r2SCAN gives TiFe₃Co₄ (Pmmm) a magnetic moment of 15.3 μB per formula unit.
r2SCAN predicts that K₂AlBiH₂ (Imm2) has a magnetic moment of 0.00 μB per formula unit.
HSE06 predicts that Sr₂NiTeO₆ (I4/m) (remark: not the ground state) has a magnetic moment of 2.0 μB per formula unit.
r2SCAN gives HgTaO₃ (P3̄1m) a magnetic moment of 0.00 μB per formula unit.
r2SCAN predicts that zinc squarate (ZnC₄O₄) (C2/m) has a magnetic moment of 0.00 μB per formula unit.
r2SCAN gives Gd₃CNBr (P3m1) (remark: the magnetic order is undecided) a magnetic moment of 21.69 μB per formula unit.
PBE+U gives CsCoAsO₄ (Pna2₁) a magnetic moment of 0.00 μB per formula unit.
r2SCAN gives CdInGaTe₄ (I4̄) a magnetic moment of 0.00 μB per formula unit.
TASK predicts that NbMnFeAl (F4̄3m) has a magnetic moment of 4.95 μB per formula unit.
r2SCAN predicts that Ti3CO (P3m1) has a magnetic moment of 0.00 μB per formula unit.
r2SCAN+rVV10 gives Rb₂Hg₆S₇ (P4₂nm) a magnetic moment of 0.00 μB per formula unit.
r2SCAN+rVV10 predicts that Pu₂SnCl₈ (C2/m) has a magnetic moment of 0.00 μB per formula unit.